Ag2Au3Zn8 [C2/m] by r2SCAN meta-GGA → V/N 16.0 Å³/atom
CuScSeTe [R3m] by HSE06 hybrid DFT → V/N 27.4 Å³/atom